DFT results

Ba₆Te₂Se₃S (space group C2/m, #12) was studied in r2SCAN+rVV10, where its energy above hull equals 27 meV/atom, its cohesive energy equals 4.75 eV/atom, its density equals 4.93 g/cm³ and its formation energy with spin-orbit coupling equals -2.281 eV/atom.
Rh3Bi (space group Pm-3m) was studied in hybrid DFT (HSE06), where its calculated band gap equals 0.00 eV.